Calculated properties

chalcopyrite MgSiP2 in I-42d | DFT-LDA | volume of the unit cell: 326.3 Å³ | number of formula units Z: 4
orthorhombic WGa₂ in Cmcm, no. 63 | HSE | volume of the unit cell (Z = 4): 181.0 Å³
MnFe2Pd3Ni3 in R32 | GGA-PBEsol | volume of the unit cell (hexagonal axes): 338.3 Å³ | number of formula units Z: 3
trigonal Li₃Zn₂ScS₅ in P3m1, no. 156 | r²SCAN | volume of the unit cell (11 atoms): 194.6 Å³
Ba2N in R-3m | GGA-PBE | volume of the unit cell (hexagonal axes, Z = 3): 304.5 Å³ | volume per atom: 33.84 Å³
Cu4SnSiS6 in Cm | r²SCAN | volume of the unit cell: 448.9 Å³ | number of formula units Z: 2 | volume per atom: 18.70 Å³
rhombohedral BaSr₂Ca₂F₁₀ in R3̄m, no. 166 | r²SCAN | volume of the unit cell (hexagonal axes): 710.1 Å³ | number of atoms in the cell: 45
monoclinic Sc₃Hf₃N₅ in C2/m, no. 12 | r²SCAN | volume of the unit cell: 276.3 Å³ | number of formula units Z: 2
rhombohedral Ni₃HgGeS₂ in R3̄m, no. 166 | r²SCAN | volume of the unit cell (hexagonal axes): 329.5 Å³ | number of formula units Z: 3
orthorhombic CsSrI₃ in Cmcm, no. 63 | GGA-PBEsol | volume of the unit cell: 916.9 Å³ | number of atoms in the cell: 20 | volume per atom: 45.85 Å³
rhombohedral CdHgSeTe in R3m, no. 160 | GGA-PBEsol | volume of the unit cell (hexagonal axes, 12 atoms): 378.3 Å³
monoclinic Ac₂P₃N₇ in C2/c, no. 15 | r²SCAN | volume of the unit cell (48 atoms): 626.9 Å³